Computed values

compound & symmetry & method & remark & result \\
\hline
orthorhombic Pt$_5$Ru & Cmmm & DFT-LDA & doubtful: it includes the strain energy of another functional's geometry & ΔE$_f$ 0.05 eV atom⁻¹ \\
tetragonal TiNi$_{12}$Sb$_3$ & P4/mmm & PBEsol+DMFT & - & max. long-lived d moment (PM state) 0.089 μB; max. instantaneous d moment 1.595 μB \\